First-principles data

When tetragonal YFe2Si2B (P4/mmm) is calculated with DFT-r2SCAN, the unit cell volume (6 atoms) is 80.88 Å³.

We ran DFT-PBE on antiperovskite Sr3SnO (Pm-3m) and found that its unit cell volume is 138.4 Å³ and its number of atoms in the cell is 5.